{"formula": "MgGa3OS4Cl", "sg": "P-3m1", "xc": "r2SCAN+rVV10", "volume of the conventional unit cell (20 atoms) [Å³]": 380.6}
{"formula": "tetragonal Al₃N₂Sb", "sg": "I-4m2, tetragonal", "xc": "HISS", "volume of the conventional unit cell (12 atoms) [Å³]": 183.9}
{"formula": "Ge4Bi3SbTe10", "sg": "Pm", "xc": "MACE-MPA-0 (machine-learned potential)", "volume of the conventional unit cell (18 atoms) [Å³]": 601.1, "volume per atom [Å³]": 33.39}
{"formula": "tetragonal Sn₂STe", "sg": "P4/mmm, tetragonal", "xc": "PBEsol", "volume of the conventional unit cell [Å³]": 110.9, "number of atoms in the cell": 4}
{"formula": "monoclinic InAl₄SbP₄", "sg": "Cm, monoclinic", "xc": "PBEsol", "volume of the conventional unit cell [Å³]": 457.9, "number of atoms in the cell": 20}
{"formula": "cubic Ni₃AuAl", "sg": "P2₁3, cubic", "xc": "PBE", "volume of the conventional unit cell [Å³]": 263.2, "number of atoms in the cell": 20, "volume per atom [Å³]": 13.16}
{"formula": "BeSiF6", "sg": "R-3", "xc": "HSE06", "volume of the conventional unit cell (hexagonal axes) [Å³]": 227.0, "number of formula units Z": 3}
{"formula": "orthorhombic ZrTi₂Al", "sg": "Cmcm, orthorhombic", "xc": "r2SCAN", "volume of the conventional unit cell [Å³]": 291.4, "number of atoms in the cell": 16}